First-principles data

At the r2SCAN level, cubic Ge6 Ni7 Sc4 in Im$\bar{3}$m shows a modulus of rigidity of 69.4 GPa, a modulus of elasticity in tension of 178 GPa, a Poisson's ratio of 0.29, a density of 7.00 g/cm3, a bulk modulus of 138 GPa and a universal anisotropic index of 0.06. At the N12 level, rhombohedral Ag1 Ba2 Mg3 in R$\bar{3}$m shows a density of states N(E) averaged over approximately E$_F$ ± 0.2 eV of 0.948 states/eV per atom. At the rVV10 level, cubic copper germanide (Cu$_3$Ge) in Pm$\bar{3}$m (remark: doubtful: it includes the strain energy of another functional's geometry) shows a formation energy from the elements of 0.08 eV atom⁻¹. At the r²SCAN+rVV10 level, TaNiTe5 in Cmcm shows a Ni 3d electron count per atom (filled states) of 8.8, an occupied Ni 3d band center relative to the Fermi level of -2.38 eV, a Ta 5d electron count per atom (filled states) of 4.1, an occupied Ta 5d band center relative to the Fermi level of -2.82 eV, a Te 5s electron count per atom (filled states) of 1.9 and an occupied Te 5s band center relative to the Fermi level of -11.45 eV.